Computed values

WC run on BeCu2PbSe4 [No. 121], lattice parameters set to BeCu2GeSe4 values finished: computed band gap = 0.00 eV
r2SCAN+rVV10 run on Cs(NH3)OH [P21/c] finished: energy above hull = 0.0 meV/atom, cohesive energy = 3.40 eV/atom, density = 3.52 g/cm³